{"compound": "MoCr", "space_group": "Imma", "method": "r2SCAN", "calculated E_gap [eV]": 0.00}